DFT results

Within r2SCAN+rVV10, triclinic C6H6ClO2PSn (P-1) is found to have an electron mass (at 24° from [011]) of 1.6 m_e, an electron mass (at 17° from the normal to the bc plane) of 3.0 m_e and an electron mass (at 13° from [11−1]) of 5.1 m_e. Within HSE06, monoclinic La2YIn3Te6(010) surface (C2/m) (20.0 Å thin film) is found to have a surface energy of 0.47 J/m². tetragonal CuZn2AlS4 (I-42m) (calculated at 600 K) was studied in r2SCAN, where its cubic forces at classical thermal displacements percent of harmonic equals 28, its four phonon percent of heat carrying phonons scattering equals 24 and its tunnelling percent of conductivity equals 4. Within r2SCAN, iridium-193 Mössbauer spectra of tetragonal HoIrSi3 (I4mm) is found to have an isomer shift against Ir metal (Ir) of 0.83 mm/s. monoclinic Ca2RhNbO6 (P2_1/c) (calculated at 600 K) was studied in r2SCAN, where its cubic forces at classical thermal displacements percent of harmonic equals 22, its four phonon percent of heat carrying phonons scattering equals 12 and its tunnelling percent of conductivity equals 22. Within r2SCAN, pyrochlore Yb2Ru2O7(100) surface (a half layer of Yb2Ru2 termination above O) is found to have a surface energy of 2.11 J/m². Zr3PdPt2ZnGa2 (Amm2) was studied in r2SCAN, where its theoretical band gap equals 0.00 eV. Within r2SCAN+rVV10, triclinic C22H30MgN4O12 (P-1) is found to have a distance to the next valence band of 0.04 eV. rhombohedral Rb2ScTe3O12 (R-3m) was studied in HSE06, where its sizes of the largest moments within atomic spheres (O) equals 0.12 μB. trigonal Y3PtAg2 (P-3m1) was studied in r2SCAN, where its interband ε2 (0.5 eV) equals 99, its interband ε2 (0.75 eV) equals 48, its interband ε2 (1 eV) equals 30, its interband ε2 (1.25 eV) equals 16, its interband ε2 (1.5 eV) equals 8.3 and its interband ε2 (2 eV) equals 6.0. The point defect Al_Cu in tetragonal AgCuAl2S4 (I-42m) was studied in r2SCAN with HSE06 band edges (remark: further charges may be stable), where its zero phonon line (hole capture at charge 0) equals 1.48 eV, its relaxation energy (hole capture at charge 0) equals 0.69 eV, its mean phonon energy (hole capture at charge 0) equals 34 meV, its lower bound on the Huang Rhys factor (hole capture at charge 0) equals 20.2, its classical barrier to nonradiative capture (hole capture at charge 0) equals 0.23 eV and its emission peak if radiative (hole capture at charge 0) equals 0.79 eV. 9R perovskite BaSiO3 ((11-20) in-plane biaxial strain of +2.4%, no out-of-plane cell relaxation) was studied in HSE12+SOC, where its theoretical band gap equals 5.35 eV. monoclinic Sr2FeO4 (P2_1/c) was studied in r2SCAN+U, where its energy above hull equals 86 meV/atom and its density equals 4.69 g/cm³. Within r2SCAN, tetragonal BaPr2CuO5 (P4/mbm) is found to have a percent change of axes for 1 percent of volume (a) of 0.35 and a percent change of axes for 1 percent of volume (c) of 0.30. Within r2SCAN, monoclinic Cu2CdSiTe2S2 (C2) is found to have a hole mass (at 22° from the normal to the ab plane) of 0.26 m_e, a hole mass (along b) of 0.62 m_e and a hole mass (at 3° from [10−1]) of 2.5 m_e. hexagonal Ca2Sn3O8 (P6_3mc) (calculated at 600 K) was studied in r2SCAN, where its lattice thermal conductivity equals 3.2 W/(m K), its isotopically pure lattice thermal conductivity equals 3.2 W/(m K), its lattice thermal conductivity in 100 nm grains equals 2.5 W/(m K), its lattice thermal diffusivity equals 1.2 mm²/s, its isochoric heat capacity equals 2.72 MJ/(m³ K) and its heat capacity weighted anharmonic linewidth percent of frequency equals 3.4.